Li2SrCaMg2Si2N6 (C2) was studied in HSE06 hybrid DFT, where its conventional cell volume equals 334.5 Å³ and its number of atoms in the cell equals 28. Ni3Pd3Ga2 (Pmmm) was studied in r2SCAN meta-GGA, where its conventional cell volume equals 103.7 Å³ and its number of atoms in the cell equals 8. Within r2SCAN+rVV10, InGaAlSb3 (Imm2) is found to have a conventional cell volume of 368.0 Å³ and a number of formula units Z of 2. MgSc2Fe (P4/mmm) was studied in DFT (PBEsol), where its conventional cell volume equals 75.14 Å³ and its number of atoms in the cell equals 4. LaY2TiO (P4/mmm) was studied in r2SCAN meta-GGA, where its conventional cell volume (Z = 1) equals 115.0 Å³. Within PET-OMat-S (machine-learned potential), NaIn4I5 (R-3m) is found to have a conventional cell volume (hexagonal axes, Z = 3) of 1259 Å³ and a volume per atom of 41.98 Å³. calcium diantimonide (P21/m) was studied in PET-OMat-S (machine-learned potential), where its conventional cell volume (Z = 2) equals 174.4 Å³. BaCaY2O8 (Cm) was studied in r2SCAN meta-GGA, where its conventional cell volume equals 354.4 Å³ and its number of formula units Z equals 2. Ba2OsH6 (Fm-3m) was studied in r2SCAN meta-GGA, where its conventional cell volume equals 523.1 Å³, its number of formula units Z equals 4 and its volume per atom equals 14.53 Å³. Within r2SCAN+U, YMn3(BO3)4 (R3) is found to have a conventional cell volume (hexagonal axes) of 594.6 Å³ and a number of atoms in the cell of 60. Within r2SCAN meta-GGA, Mo6SnGa (P4/mmm) is found to have a conventional cell volume (8 atoms) of 127.6 Å³ and a volume per atom of 15.95 Å³. Within SevenNet-0 (machine-learned potential), baddeleyite-type titanium dioxide (P21/c) is found to have a conventional cell volume (Z = 4) of 119.1 Å³. Within r2SCAN+rVV10, C11H14N4O9 (P21) is found to have a conventional cell volume of 686.3 Å³ and a number of formula units Z of 2. Within r2SCAN meta-GGA, HfNb2P (Cmcm) is found to have a conventional cell volume of 278.6 Å³ and a number of atoms in the cell of 16. Hf3CN (R3m) was studied in PET-OMAD-S (machine-learned potential), where its conventional cell volume (hexagonal axes, 15 atoms) equals 211.2 Å³. SrMgAsH (P3m1) was studied in HSE06 hybrid DFT, where its conventional cell volume equals 81.24 Å³ and its number of formula units Z equals 1. Sc2GeTe (R-3m) was studied in vdW-DF3-opt1, where its conventional cell volume (hexagonal axes, 12 atoms) equals 270.8 Å³. Within MACE-MPA-0 (machine-learned potential), Mg3Be4STe6 (R3m) is found to have a conventional cell volume (hexagonal axes) of 1096 Å³, a number of atoms in the cell of 42 and a volume per atom of 26.09 Å³. Within HISS, Pt3Cu2 (C2/m) is found to have a conventional cell volume (Z = 2) of 139.4 Å³. CaNi12B6 (R-3m) was studied in r2SCAN meta-GGA, where its conventional cell volume (hexagonal axes) equals 566.6 Å³ and its number of atoms in the cell equals 57. galena (lead sulfide) was studied in LAK, where its conventional cell volume equals 226.9 Å³, its number of atoms in the cell equals 8 and its volume per atom equals 28.37 Å³. CaZrTa2N4 (P-3m1) was studied in DFT (PBEsol), where its conventional cell volume (8 atoms) equals 90.88 Å³. Within r2SCAN meta-GGA, BaHSCl (P63mc) is found to have a conventional cell volume of 211.0 Å³ and a number of atoms in the cell of 8. CsNbO3 (Pm-3m) was studied in r2SCAN meta-GGA, where its conventional cell volume (5 atoms) equals 70.08 Å³. Within HSE06 hybrid DFT, lithium hexafluorobismuthate (P312) is found to have a conventional cell volume of 108.4 Å³ and a number of atoms in the cell of 8. Within AM05, TiRh2Ga (P4/mmm) is found to have a conventional cell volume of 55.51 Å³ and a number of atoms in the cell of 4. Within DFT (PBE), germanium carbide (Cm) is found to have a conventional cell volume of 174.4 Å³, a number of atoms in the cell of 12 and a volume per atom of 14.53 Å³. C10Br8N2 (P21/c) was studied in r2SCAN+rVV10+SOC, where its conventional cell volume (40 atoms) equals 814.3 Å³. Within PET-OMAD-S (machine-learned potential), Pd2Pt2SiGe3 (I4mm) is found to have a conventional cell volume of 244.4 Å³ and a number of formula units Z of 2. Within r2SCAN+U, Ni2W2SiO10 (Cc) is found to have a conventional cell volume of 652.2 Å³ and a number of atoms in the cell of 60. Within r2SCAN meta-GGA, BaNi2Ge (P63/mmc) is found to have a conventional cell volume (8 atoms) of 164.0 Å³. Within r2SCAN meta-GGA, ReMnIr6 (P4/mmm) is found to have a conventional cell volume of 113.2 Å³ and a number of atoms in the cell of 8.